vanadium(V) oxide (C2/m), temperature: 300 by Boltzmann equation in r2SCAN+U+rVV10 => orientation-averaged phonon thermal conductivity at T = 300 K from r²SCAN+U Boltzmann transport calculations 4.73 W/m-K, minimum over directions of the lattice thermal conductivity κl at 300 K from Boltzmann transport using r2SCAN with a Hubbard U correction 0.91 W/m-K, highest-to-lowest directional LTC ratio at T = 300 K in r2SCAN+U with dispersion correction 8.6, frequency-normalised mean phonon broadening at 300 K in r2SCAN+U with van der Waals interactions 2.7 %, coherence fraction κC/κL at 300 K (r2SCAN+U, BTE) 9.00 %; vs experiment: V2O5 (Pmmn): thermal conductivity 4.4 W/(m K) (298 K)